Formula; Space group; observed; Functional; Result
monoclinic Na2Ga2Se3; C2/m, No. 12; -; r2SCAN; "density 4.14 g/cm³; energy above competing phases -43 meV/atom; cohesive energy 3.22 eV/atom"
cubic PtSiSb; P213, No. 198; -; r2SCAN; "density 9.70 g/cm³; energy above competing phases 134 meV/atom; cohesive energy 4.68 eV/atom; states at Fermi level 0.52 per eV per atom"
triclinic Cs5MnO4; P-1, No. 2; -; r2SCAN; "density 4.79 g/cm³; cohesive energy 3.24 eV/atom"
tetragonal KVO2; I-42d, No. 122; -; r²SCAN+U; density 3.23 g/cm³
tetragonal CsKCl; P4/nmm, No. 129; -; r²SCAN+rVV10; "density 2.23 g/cm³; energy above competing phases 122 meV/atom; cohesive energy 2.44 eV/atom; states at Fermi level 0.56 per eV per atom"
triclinic C4H10O3Se3; P1, No. 1; -; r²SCAN+D4; density 2.32 g/cm³
tetragonal Hf4RuPd; P4/mmm, No. 123; -; PBE; "density 13.33 g/cm³; energy above competing phases 37 meV/atom; cohesive energy 6.49 eV/atom; states at Fermi level 0.87 per eV per atom"
cubic K2Ba2Pt3; I213, No. 199; -; r2SCAN; "density 7.26 g/cm³; energy above competing phases 218 meV/atom; cohesive energy 3.69 eV/atom"
SrBe2TeO6; R-3; -; r2SCAN; "density 4.58 g/cm³; cohesive energy 5.19 eV/atom"
orthorhombic ScBeSi3; Cmmm, No. 65; -; PBE; "density 3.03 g/cm³; cohesive energy 4.51 eV/atom; states at Fermi level 0.39 per eV per atom"
AcCl3; P63/m; density 4.81 g/cm³; r²SCAN+rVV10; "density 4.84 g/cm³; energy above competing phases -1471 meV/atom; cohesive energy 4.91 eV/atom"
tetragonal Fr2TlBr5; P4/mmm, No. 123; -; r²SCAN+rVV10; "density 5.24 g/cm³; energy above competing phases 26 meV/atom"
rhombohedral Pt2SbTe; R-3m, No. 166; -; r²SCAN+rVV10; "density 11.79 g/cm³; cohesive energy 4.71 eV/atom; states at Fermi level 0.48 per eV per atom"
hexagonal KGdF4; P-6, No. 174; -; r2SCAN; "density 5.38 g/cm³; energy above competing phases 19 meV/atom; cohesive energy 5.35 eV/atom"
tetragonal LaCl2; I4/mmm, No. 139; -; r²SCAN+rVV10; "density 4.68 g/cm³; cohesive energy 4.80 eV/atom; states at Fermi level 0.299 per eV per atom"
orthorhombic Li2GeO3; Cmc21, No. 36; density 3.5 g/cm³ (single crystal, 293 K, ultrasonic velocity); r2SCAN; "density 3.53 g/cm³; energy above competing phases 5 meV/atom; cohesive energy 4.72 eV/atom"